Within PET-MAD-S 1.6 (machine-learned potential), Hf1 Po1 (No. 225) is found to have a unit-cell volume (8 atoms) of 217.5 Å³.

Within r²SCAN, Br4 Li1 Na1 Sr1 (No. 8) is found to have a unit-cell volume of 440.7 Å³ and a number of atoms in the cell of 14.

Within r2SCAN+rVV10, C6H20BGaO (P-1) is found to have a unit-cell volume (58 atoms) of 487.8 Å³.

Within SevenNet-0 (machine-learned potential), Nb1 O5 Ta1 (No. 31) is found to have a cell volume of 201.7 Å³ and a number of formula units Z of 2.

Within PBEsol, Ga3 Ru4 Zr1 (No. 123) is found to have a unit-cell volume (8 atoms) of 113.6 Å³.

Mg1 N2 Si1 (No. 160) was studied in PBE+D4, where its cell volume V (hexagonal axes) equals 131.6 Å³ and its number of formula units Z equals 3.

θ-Al<sub>2</sub>O<sub>3</sub> (No. 12) was studied in PET-OMAD-S+D3(BJ) (machine-learned potential), where its volume of the conventional unit cell (20 atoms) equals 185.6 Å³ and its volume per atom equals 9.280 Å³.

Ca1 Cs6 S4 (No. 186) was studied in r2SCAN+rVV10, where its unit cell volume equals 861.1 Å³ and its number of atoms in the cell equals 22.